compound, case, theory, remark, result
amorphous ZrO2, Se on O's site, HSE06, this method failed its lab check; a learned potential made the glass, standard deviation over sites of the transition level above valence band (+2/+1) 0.30 eV; standard deviation over sites of the transition level above valence band (+1/0) 0.34 eV; standard deviation over sites of the transition level above valence band (+2/0) 0.28 eV
HfO glass (atomic ratio Hf:O = 33.3:66.7), interstitial carbon (C_{i}), HSE06, this method failed its lab check; a learned potential made the glass, standard deviation over sites of the transition level above valence band (+4/+3) 0.20 eV; standard deviation over sites of the transition level above valence band (+3/+2) 0.26 eV; standard deviation over sites of the transition level above valence band (+2/+1) 0.45 eV; standard deviation over sites of the transition level above valence band (-1/-2) 0.33 eV; standard deviation over sites of the transition level above valence band (-2/-3) 0.66 eV; standard deviation over sites of the transition level above valence band (-3/-4) 0.49 eV
amorphous Ga2O3, Cl on O's site, HSE06, this method failed its lab check; a learned potential made the glass; only 3 of 6 sites gave a value; often metastable, standard deviation over sites of the transition level above valence band (+1/0) 0.17 eV
amorphous Al2O3, In on Al's site, HSE06, this method failed its lab check; a learned potential made the glass, standard deviation over sites of the transition level above valence band (0/-1) 0.26 eV; standard deviation over sites of the transition level above valence band (-1/-2) 0.51 eV; standard deviation over sites of the transition level above valence band (0/-2) 0.32 eV
TiO glass (atomic ratio Ti:O = 33.3:66.7), chlorine substitutional on oxygen (Cl_{O}), HSE06, this method failed its lab check; a learned potential made the glass; the carrier often lies away from the defect, standard deviation over sites of the transition level above valence band (+1/-1) 0.07 eV
amorphous HfSiO4, Zr on Hf's site, HSE06, this method failed its lab check; a learned potential made the glass, standard deviation over sites of the transition level above valence band (+1/0) 0.25 eV; standard deviation over sites of the transition level above valence band (0/-1) 0.22 eV
AlHfO glass (atomic ratio Al:Hf:O = 25:12.5:62.5), niobium substitutional on hafnium (Nb_{Hf}), HSE06, this method failed its lab check; a learned potential made the glass, standard deviation over sites of the transition level above valence band (+1/0) 0.33 eV; standard deviation over sites of the transition level above valence band (0/-1) 0.27 eV
LaAlO glass (atomic ratio La:Al:O = 20:20:60), electrons trapped by the film itself, HSE06, this method failed its lab check; a learned potential made the glass; often metastable, standard deviation over sites of the transition level above valence band (-1/-2) 0.33 eV
amorphous La2Si2O7, Yb on La's site, HSE06, this method failed its lab check; a learned potential made the glass, standard deviation over sites of the transition level above valence band (0/-1) 0.27 eV